formula & symmetry & theory & max. plasma freq. [eV] & plasma frequency ratio (largest/intermediate) \\
\hline
Zr$_5$AlSb$_2$ & #140 & r²SCAN+rVV10 & 3.94 & 2.1 \\
Pr$_3$NbSb$_5$ & #193 & r²SCAN+rVV10 & 3.97 & 1.8 \\
K2PdH3 & Cmcm & r²SCAN+rVV10 & 3.44 & 1.3 \\
Li$_2$Sr$_3$Ge$_3$ & #63 & r²SCAN+rVV10 & 2.91 & 1.2 \\
Nb$_3$AsSe$_3$ & #176 & r²SCAN+rVV10 & 2.45 & 1.7 \\
hexagonal cesium scandium iodide CsScI3 & P63/mmc, no. 194 & r²SCAN+rVV10 & 2.84 & 3.5 \\
CsKNi$_3$As$_3$ & #38 & r²SCAN+rVV10 & 4.73 & 5.0 \\
Ti$_3$PtN & #140 & r²SCAN+rVV10 & 3.44 & 1.8 \\